Calculated properties

formula & space group & functional & result \\
\hline
HfTi$_{3}$Ga$_{2}$N$_{2}$ & P3m1, #156 & r²SCAN & unit cell volume 108.4 Å³; number of formula units Z 1 \\
CdHgGeTe4 & C2 & PET-MAD-S 1.6 (machine-learned potential) & conventional cell volume (14 atoms) 494.8 Å³ \\
Ta$_{2}$O$_{5}$ & Cmmm, #65 & CHGNet 0.3.0 (machine-learned potential) & volume of the unit cell (14 atoms) 198.0 Å³ \\
LiBC & P$\bar{6}$m2, #187 & PBE & cell volume V 69.21 Å³; number of atoms in the cell 9 \\